Crystal & Symmetry & System & Method & Result & experimental value \\
\hline
V$_{3}$Ru$_{2}$ intermetallic & #123 & (1 1 0) slab, 4.2 Å film & r²SCAN+rVV10 & calculated E$_{gap}$ 0.00 eV & - \\
silver(III) oxide (Ag$_{2}$O$_{3}$) & #43 & - & r²SCAN shifted to the HSE06 gap & refractive index n along [100] at λ = 589 nm 4.03; refractive index along the b axis at 589 nm 3.96; c-axis refractive index at 589 nm 3.67 & - \\
AlSb & F-43m & - & Boltzmann equation in r²SCAN & r2SCAN BTE coherent share of κ$_{lat}$ at 300 K 0.41 %; ratio of maximum to minimum directional lattice thermal conductivity at 300 K from the Boltzmann transport equation with the r2SCAN functional 1.00; κ$_{lat}$ along the lowest-conductivity axis (T = 300 K, BTE, r²SCAN) 60.94 W/m·K; average phonon linewidth-to-frequency ratio at 300 K from the Boltzmann transport equation with r2SCAN 0.17 %; r2SCAN BTE lattice thermal conductivity at 300 K, averaged over x, y and z 60.94 W/m·K; average lattice thermal conductivity at 300 K for a grain size of 20 nm (r2SCAN) 6.21 W/m·K & thermal conductivity 0.56 W/(cm K) \\
CsCu$_{2}$CoBr$_{8}$ (cesium copper cobalt bromide) & #2 & - & HSE06 & size of the largest magnetic moment inside any cobalt atomic sphere 2.59 Bohr magnetons; size of the largest magnetic moment inside any copper atomic sphere 0.59 Bohr magnetons; size of the largest magnetic moment inside any bromine atomic sphere 0.13 Bohr magnetons & - \\
Ca$_{3}$Ag$_{4}$In intermetallic & #123 & - & r2SCAN & Ag 4d orbital occupancy per atom 9.9; Ag 4d-band center vs. E$_{F}$ (occupied states) -5.06 eV; In 5s orbital occupancy per atom 1.6; In 5s-band center vs. E$_{F}$ (occupied states) -5.34 eV; In 5p orbital occupancy per atom 3.0; In 5p-band center vs. E$_{F}$ (occupied states) -2.30 eV & - \\
gallium arsenide (GaAs) & #216 & K diffusing interstitially, zinc-blende, +1 charge state & HSE06 & E$_{mig}$ for 3D diffusion 1.33 eV & - \\
Ba$_{5}$P$_{4}$ (barium phosphide) & #64 & - & r²SCAN+rVV10 & rate of change of the band gap with pressure -49.2 meV/GPa; calculated band gap volume deformation potential 1.91 eV; calculated change in the smallest direct energy gap per unit volumetric strain 1.17 eV; bulk modulus under hydrostatic loading 38.8 GPa & - \\
TlFe2Cl6 & C2 & - & r²SCAN+U+rVV10 & energy separation to the next valence band of the same spin 0.00 eV & - \\